First-principles data

crystal	symmetry	case	functional	remark	result
Ba2La2O2Se3	No. 12	-	GGA-PBEsol	doubtful	m_h* (harmonic average over directions) 0.637 m₀
HfO2	Pca21	Sr on Hf's site next to Sr on Hf's site	r²SCAN	-	metastable ε(0/+) − E_v -0.35 eV; metastable ε(3-/2-) − E_v 0.88 eV; metastable ε(4-/3-) − E_v 0.88 eV